DFT results

Compound, Symmetry, Case, Method, Remark, Result
Ti2Nb2Mo2CoCu, #115, -, WC, -, calculated band gap 0.00 eV
Zr3Ni3PdAs4, #6, -, DFT (r2SCAN), -, "electrons per atom (filled shells, Zr 4d) 3.1; band centre from the Fermi level (filled shells, Zr 4d) -2.97 eV; electrons per atom (filled shells, Ni 3d) 8.9; band centre from the Fermi level (filled shells, Ni 3d) -2.15 eV; electrons per atom (filled shells, Pd 4d) 9.1; band centre from the Fermi level (filled shells, Pd 4d) -4.13 eV"
film of ThN(100) (Fm-3m) on AlP(100) (F-43m), -, -, r²SCAN+rVV10, this method failed a lab check: work of separation, work of separation 2.02 J/m²
Y2HgOsO8, #65, -, hybrid DFT (HSE06), -, calculated band gap 1.34 eV
WMo, #227, XPS W 4f7/2 signal, hybrid DFT (HSE06), -, binding energy from the Fermi level 31.19 eV
BaAl2S4 (barium thioaluminate), #66, -, r²SCAN and r²SCAN+rVV10, -, highest polar longitudinal frequency 515 cm-1
CsLi2F3, #71, -, PET-MAD-S 1.6 (machine-learned potential), without LO-TO splitting, highest zone-center phonon frequency 435 cm-1
SmRh2Ge2 (103), #139, -, DFT (r2SCAN), -, work function 4.25 eV
MgAl2TeSe3, #1, -, r²SCAN+rVV10, -, highest phonon frequency 396 cm-1; highest longitudinal phonon frequency at gamma 393 cm-1; mean phonon frequency 197 cm-1; Debye temperature of the mean phonon frequency 379 K; widest phonon gap 51 cm-1; zero point energy 36.7 meV/atom
LaScPt2, #166, -, DFT (r2SCAN), -, calculated band gap with spin-orbit coupling 0.00 eV
TmIrGe, Pnma, -, DFT (r2SCAN), -, colour CIELAB (L*) 71; colour CIELAB (a*) -1; colour CIELAB (b*) 0.00; colour CIELAB (C*) 1
chalcopyrite magnesium silicon arsenide, -, -, the RPA on formation and cohesion (on r²SCAN's orbitals), -, formation energy by the RPA -0.41 eV per atom